First-principles data

## Sb<sub>2</sub>P<sub>5</sub>O<sub>16</sub> in Pc
r2SCAN results
net spin moment (with spin-orbit coupling): 1.00 μB per formula unit

## Ba<sub>8</sub>IrPt<sub>2</sub>In in P2/m
r2SCAN results
net spin moment (with spin-orbit coupling): 0.63 μB per formula unit

## Y<sub>5</sub>Ni<sub>2</sub>Sn in I4/mcm
r2SCAN results
net spin moment (with spin-orbit coupling): 0.40 μB per formula unit

## Rb<sub>2</sub>NaZnBi<sub>2</sub> in Ibam
r²SCAN+rVV10 results
net spin moment (with spin-orbit coupling): 0.00 μB per formula unit

## Rb10Au4S in R-3m
r2SCAN results
net spin moment (with spin-orbit coupling): 2.92 μB per formula unit

## Ba3YHf2O9 in P-3m1
r2SCAN results
net spin moment (with spin-orbit coupling): 0.99 μB per formula unit

## Pt<sub>2</sub>O<sub>3</sub>F<sub>2</sub> in P-1
r2SCAN results
net spin moment (with spin-orbit coupling): 0.00 μB per formula unit

## Rb<sub>4</sub>CuPu<sub>3</sub>O<sub>12</sub> in P1
r²SCAN+U results
net spin moment (with spin-orbit coupling): 2.75 μB per formula unit

## Ca<sub>6</sub>Bi<sub>2</sub>PS in P2<sub>1</sub>/c
r²SCAN+rVV10 results
net spin moment (with spin-orbit coupling): 0.97 μB per formula unit

## SrSn2F11 in Cmmm
r2SCAN results
net spin moment (with spin-orbit coupling): 1.00 μB per formula unit

## Ba<sub>8</sub>Rh<sub>2</sub>Ir in C2/m
r²SCAN+rVV10 results
net spin moment (with spin-orbit coupling): 0.26 μB per formula unit

## Cs<sub>8</sub>PaO<sub>6</sub> in R-3
r²SCAN+rVV10 results
net spin moment (with spin-orbit coupling): 0.92 μB per formula unit

## V<sub>3</sub>O<sub>2</sub>Te<sub>4</sub> in C2/m
r²SCAN+rVV10 results
net spin moment (with spin-orbit coupling): 5.64 μB per formula unit

## Ca3WN3 in Cmcm
r2SCAN results
net spin moment (with spin-orbit coupling): 0.39 μB per formula unit

## Ca<sub>6</sub>Bi<sub>2</sub>P in P2<sub>1</sub>/c
r²SCAN+rVV10 results
net spin moment (with spin-orbit coupling): 0.95 μB per formula unit

## Sr<sub>9</sub>Sn<sub>3</sub>N<sub>2</sub> in P-3m1
r2SCAN results
net spin moment (with spin-orbit coupling): 0.84 μB per formula unit

## Ba8Au2P in C2/m
r2SCAN results
net spin moment (with spin-orbit coupling): 0.92 μB per formula unit

## Ca<sub>2</sub>Sb in P4/nmm
r²SCAN+rVV10 results
net spin moment (with spin-orbit coupling): 0.98 μB per formula unit

## Y<sub>6</sub>AuC<sub>3</sub> in P2<sub>1</sub>/m
r2SCAN results
net spin moment (with spin-orbit coupling): 0.45 μB per formula unit

## Rb4NaHg3F12 in Im-3m
r2SCAN results
net spin moment (with spin-orbit coupling): 0.86 μB per formula unit

## Ta<sub>4</sub>MoSe<sub>10</sub> in Cm
r²SCAN+rVV10 results
net spin moment (with spin-orbit coupling): 1.67 μB per formula unit

## Ba<sub>6</sub>Bi<sub>2</sub>AsSe in P2<sub>1</sub>/c
r²SCAN+rVV10 results
net spin moment (with spin-orbit coupling): 0.96 μB per formula unit

## K3TlFe2Cl9 in Cm
r²SCAN+U+rVV10 results
net spin moment (with spin-orbit coupling): 1.00 μB per formula unit

## LaYInSn in Amm2
r2SCAN results
net spin moment (with spin-orbit coupling): 0.58 μB per formula unit